Calculated properties

| crystal | symmetry | case | theory | result |
|---|---|---|---|---|
| Cd4SeS3 | R3m, #160 | - | r2SCAN with spin–orbit coupling | Seebeck coefficient α at 600 K without doping -695 μV/K; Seebeck coefficient α at 900 K without doping -492 μV/K |
| V2Fe3Al | P4/mmm, #123 | - | r2SCAN | electronic density of states near the Fermi level (within about 0.2 eV) 0.584 states/eV per atom; spin polarisation near the Fermi level 66.27 %; VRH shear modulus G 121.2 GPa; VRH Young's modulus 301.8 GPa; stiffness matrix element C11 383.5 GPa; stiffness matrix element C12 106.4 GPa |
| w-aluminium nitride | - | point defect B_{Al} | r2SCAN with HSE06 band edges | number of unpaired electrons in the +1 charge state 1; number of unpaired electrons in the 0 charge state 0.00 |
| Bi2ZnF8 | C2/m, #12 | - | r2SCAN shifted to the HSE06 gap with spin–orbit coupling | 589 nm refractive index for polarization 7° off the c-axis 1.68; nb(589 nm) 1.69; principal refractive index at 589 nm (axis close to the bc-plane normal) 1.71 |
| CsSnSe3 | P-1, #2 | at 300 K | r2SCAN+rVV10 | median heat-carrier speed in the least thermally conductive direction 0.76 km/s; median heat-carrier lifetime in the least thermally conductive direction 11 ps |
| Al3B2As5 | Imm2, #44 | +1.5% biaxial strain in the (100) plane | r2SCAN | lowest optical phonon frequency at Γ (imaginary shown as negative) 83.79 cm^-1 |
| GeSiO4 | P3_121, #152 | - | r2SCAN | B0 43 GPa |
| Cs2SrF4 | I4/mmm, #139 | -1% biaxial strain in the (001) plane | PBEsol | lowest optical phonon frequency at Γ (imaginary shown as negative) 23.97 cm^-1; mean high-frequency relative permittivity 2.302; long-wavelength refractive index n∞ averaged over polarisation directions 1.517; refractive index difference ne − no 0.016 |